{"compound": "LaRhP", "space_group": "I41md", "method": "PBEsol+DMFT", "γ [mJ/(mol K²)]": 3.900}
{"compound": "Hf2IrPd", "space_group": "Fm-3m", "method": "r²SCAN", "E_above_hull [meV per atom]": 54, "cohesive energy Ec [eV atom⁻¹]": 6.82, "total density of states (TDOS) at EF [per eV per atom]": 0.76, "Sommerfeld constant without mass enhancement [mJ/(mol K²)]": 7.16, "crystallographic density Dx [g/cm^3]": 15.37, "energy of formation including the spin-orbit interaction [eV atom⁻¹]": -0.842}
{"compound": "Ni3WP4", "space_group": "P-6m2", "method": "PET-MAD, harmonic, at constant volume, on a structure that the potential relaxed and DFT didn't", "harmonic heat capacity at 298 K by a learned potential [J/(mol K)]": 176.0}
{"compound": "β-vanadium pentoxide (V2O5)", "method": "r²SCAN+U+rVV10, harmonic, at constant volume", "harmonic isochoric heat capacity at 298 K from r2SCAN with a Hubbard U correction [J/(mol K)]": 123.9, "experiment": "V2O5 (Pmmn): heat capacity = 127.7 J/(mol K) (298 K)"}
{"compound": "HfTeO5", "space_group": "C2/c", "method": "r²SCAN", "constant-volume heat capacity at 50 K [J/(mol K)]": 17.5, "constant-volume heat capacity at 100 K [J/(mol K)]": 51.8, "constant-volume heat capacity at 200 K [J/(mol K)]": 100.8, "constant-volume heat capacity at 298 K [J/(mol K)]": 127.4, "constant-volume heat capacity at 600 K [J/(mol K)]": 158.9, "constant-volume heat capacity at 1000 K [J/(mol K)]": 168.7}
{"compound": "Mo3Mn2O8", "space_group": "P6_3mc", "method": "r²SCAN+U", "constant-volume heat capacity at 50 K [J/(mol K)]": 25, "constant-volume heat capacity at 100 K [J/(mol K)]": 84, "constant-volume heat capacity at 200 K [J/(mol K)]": 186, "constant-volume heat capacity at 298 K [J/(mol K)]": 242, "constant-volume heat capacity at 600 K [J/(mol K)]": 299, "constant-volume heat capacity at 1000 K [J/(mol K)]": 315}
{"compound": "dicobalt germanide (Co2Ge)", "space_group": "Pnma", "system": "-1.6% axial strain in the [010] direction", "method": "PBEsol+DMFT", "γ [mJ/(mol K²)]": 17.340}
{"compound": "MoAl2", "space_group": "Cmcm", "method": "PBEsol+DMFT", "γ [mJ/(mol K²)]": 2.568}